Formula	Symmetry	Method	Cell volume (6 atoms) [Å³]
In2Pd3Ge	P6/mmm, hexagonal	r2SCAN	117.6